Computed values

| formula | symmetry | system | theory | remark | average Zn–S bond length [Å] | average Sn–S bond length [Å] |
|---|---|---|---|---|---|---|
| Zn0.622Sn0.378S | #216 | disordered solid solution | DFT-r2SCAN | The cell didn't keep the structure that is given, since its atoms moved up to 2.1 Å from their sites, the atoms of one kind of site moved 0.29 Å together and it was strained by 4%, so its values are those of a distorted form | 2.36 | 2.84 |